r²SCAN+rVV10 gives the neutral point defect V_Cd in Zn4CdTe4S [Imm2] (cadmium-rich environment) a unrelaxed formation energy of 3.14 eV.

r²SCAN gives the neutral point defect V_O in MoCa3O6 [R-3] (Wyckoff site 18f, x = 0.03, y = 0.19, z = 0.4, O-rich chemical potential) a unrelaxed formation energy of 6.02 eV and a change of net moment of 2 μB.

r²SCAN predicts that the neutral point defect V_Sb in GaSr2SbO6 [I4/m] (antimony-rich environment) has a unrelaxed formation energy of 13.54 eV and a change of net moment of 1 μB.

r²SCAN gives the neutral point defect V_Mg in UMgBa2O6 [Fm-3m] (magnesium-rich environment) a unrelaxed formation energy of 10.05 eV and a change of net moment of 2 μB.

r²SCAN gives the neutral point defect V_Cu in CuP2O6 (copper(II) metaphosphate) [C2/c] (4e site (0, 0.55, 0.25), under Cu-rich conditions) a unrelaxed formation energy of 5.79 eV and a change of net moment of 0.9 μB.

r²SCAN predicts that a neutral Y vacancy in Y4CS [P2/m] (site 2m at 0.24 0 0.77, Y-rich) has a unrelaxed formation energy of 2.95 eV and a change of net moment of 2 μB.

r²SCAN gives the neutral point defect V_Sn in SnZnCa [P6_3mc] (tin-rich environment) a unrelaxed formation energy of 2.78 eV.

r²SCAN gives the neutral point defect V_Mo in Mo3B2 [P4/mbm] (Wyckoff position 2a at (0, 0, 0), Mo-rich limit) a unrelaxed formation energy of 1.67 eV and a change of net moment of 0.0 μB.

r²SCAN predicts that the neutral point defect V_Rh in GaRh4Y2Si3 [P-4m2] (2g (0, 0.5, 0.64), rhodium-rich growth) has a unrelaxed formation energy of 2.30 eV and a change of net moment of 0.0 μB.

r²SCAN predicts that a neutral Ca vacancy in CaGa4O7 [C2/c] (Ca-rich) has a unrelaxed formation energy of 12.08 eV and a change of net moment of 2 μB.

r²SCAN gives a neutral Nb vacancy in Nb2OsB2 [P4/mnc] (Nb-rich) a unrelaxed formation energy of 3.78 eV and a change of net moment of 0.0 μB.

r²SCAN predicts that the neutral point defect V_S in spinel manganese thiochromite [Fd-3m] (sulfur-rich environment) has a unrelaxed formation energy of 4.11 eV and a change of net moment of 2 μB.